DFT results

PdCuTeO<sub>6</sub> (space group C2/c) by r2SCAN => elastic constant (C44) 25.0 GPa, elastic constant (C55) 47.1 GPa, elastic constant (C66) 78.1 GPa, elastic constant (C15) 48.1 GPa, elastic constant (C25) -4.8 GPa, elastic constant (C35) 41.2 GPa
PdNi<sub>2</sub>La<sub>2</sub> (space group P4/mbm) by r2SCAN => elastic constant (C11) 73.4 GPa, elastic constant (C12) 74.5 GPa, elastic constant (C13) 60.5 GPa, elastic constant (C33) 122 GPa, elastic constant (C44) 15.9 GPa, elastic constant (C66) 14.7 GPa
IF3 (space group Pnma) by r²SCAN+rVV10 => elastic constant (C44) 8.8 GPa, elastic constant (C55) 5.6 GPa, elastic constant (C66) 5.6 GPa
Cr<sub>2</sub>CaP<sub>2</sub> (space group I4/mmm) by r2SCAN => elastic constant (C11) 140 GPa, elastic constant (C12) 33.9 GPa, elastic constant (C13) 43.8 GPa, elastic constant (C33) 80.6 GPa, elastic constant (C44) 31.3 GPa, elastic constant (C66) 45.6 GPa